DFT results

According to GGA-PBEsol, LiCa2In (space group Fm-3m) has a conventional cell volume of 443.0 Å³ and a number of atoms in the cell of 16.

At the HSE level, intermetallic WMoRuPt (space group Ama2) shows a conventional cell volume of 239.2 Å³ and a number of atoms in the cell of 16.

At the optB88-vdW level, intermetallic Ni3Sn4 (space group C2/m) shows a conventional cell volume (Z = 2) of 257.2 Å³.

According to SevenNet-l3i5 (machine-learned potential), GaIn3P2Sb2 (space group Fmm2) has a conventional cell volume (32 atoms) of 947.1 Å³.

According to MACE-MPA-0 (machine-learned potential), Hf3TaC4 (space group Cmmm) has a conventional cell volume of 194.0 Å³ and a number of formula units Z of 2.

According to r²SCAN, GeO4Si (space group P3121) has a conventional cell volume of 234.5 Å³ and a number of formula units Z of 3.

At the r²SCAN level, Nb2TaVO8 (space group Cmm2) (remark: not the ground state; doubtful) shows a conventional cell volume (24 atoms) of 277.1 Å³.

According to r²SCAN, the tantalum titanium germanide TaTiGe (space group Fmmm) has a conventional cell volume (Z = 8) of 394.7 Å³.

At the PET-MAD-S 1.6 (machine-learned potential) level, diamond cubic elemental silicon shows a conventional cell volume of 161.4 Å³ and a number of atoms in the cell of 8.

At the r²SCAN level, the copper cadmium tin telluride Cu2CdSnTe4 (space group I-4) shows a conventional cell volume of 483.7 Å³ and a number of atoms in the cell of 16.

According to rev-vdW-DF2, scandium sesquiselenide (space group Pnma) has a conventional cell volume of 418.8 Å³ and a number of atoms in the cell of 20.

According to r²SCAN, the barium strontium iron oxide BaSrFe2O5 (space group Immm) has a conventional cell volume of 250.2 Å³ and a number of atoms in the cell of 18.

At the r2SCAN+rVV10 level, C13H24ClNO (space group P-1) shows a conventional cell volume (80 atoms) of 656.0 Å³.

According to rev-vdW-DF2, BiSbSnTe4 (space group R3m) has a conventional cell volume (hexagonal axes, Z = 3) of 702.6 Å³.

According to r2SCAN+rVV10, the barium calcium telluride Ba2CaTe3 (space group P-3m1) has a conventional cell volume (6 atoms) of 235.2 Å³.

According to r²SCAN, CaPbHf2O6 (space group Imm2) has a conventional cell volume of 267.8 Å³ and a number of atoms in the cell of 20.

At the GGA-PBEsol level, KLaO6TiZr (space group I-4) shows a conventional cell volume of 253.3 Å³ and a number of atoms in the cell of 20.

According to HSE12, intermetallic Ta3Rh5 (space group Amm2) has a conventional cell volume of 239.2 Å³, a number of formula units Z of 2 and a volume per atom of 14.95 Å³.

At the LDA level, zinc-blende ZnSe (space group F-43m) shows a conventional cell volume of 172.3 Å³, a number of atoms in the cell of 8 and a volume per atom of 21.53 Å³.

At the r²SCAN level, RhSnF7 (space group C2221) shows a conventional cell volume (36 atoms) of 450.4 Å³ and a volume per atom of 12.51 Å³.

At the SevenNet-0+D3(BJ) (machine-learned potential) level, the lanthanum niobium selenide LaNbSe4 (space group P2/c) shows a conventional cell volume of 309.8 Å³ and a number of atoms in the cell of 12.

At the LDA level, BiSbSe4Sn (space group R3m) shows a conventional cell volume (hexagonal axes) of 549.6 Å³ and a number of formula units Z of 3.

At the PET-OMat-S (machine-learned potential) level, LaPbAlNbO6 (space group F-43m) shows a conventional cell volume of 497.5 Å³, a number of atoms in the cell of 40 and a volume per atom of 12.44 Å³.

At the rev-vdW-DF2 level, monoclinic chromous sulfide shows a conventional cell volume of 111.4 Å³, a number of formula units Z of 4 and a volume per atom of 13.93 Å³.